ordered GaP0.8Sb0.2 (I-4m2, No. 119) | PBEsol | cell volume V: 432.3 Å³ | number of atoms in the cell: 20
ordered Cs0.5K0.5CdAs (C2/m, No. 12) | HSE06 | volume of the conventional unit cell: 394.5 Å³ | number of atoms in the cell: 12
W2NiPt3 (Pmma) | r2SCAN | unit cell volume: 173.9 Å³ | number of atoms in the cell: 12 | volume per atom: 14.49 Å³
Bi2Na4O5 (P-1, No. 2) | r2SCAN | cell volume V (22 atoms): 343.6 Å³ | volume per atom: 15.62 Å³
Al2TlKF8 (Cmmm, No. 65) | PBEsol | cell volume: 324.4 Å³ | number of atoms in the cell: 24
Y6Sb3AsSe2 (C2/m) | r²SCAN+rVV10 | cell volume: 640.3 Å³ | number of atoms in the cell: 24 | volume per atom: 26.68 Å³
half-Heusler SnNiTh | r2SCAN | volume of the conventional unit cell (Z = 4): 282.5 Å³
HfC (P6_3mc, No. 186) | MACE-MPA-0+D3(BJ) (machine-learned potential) | cell volume V: 113.9 Å³ | number of atoms in the cell: 8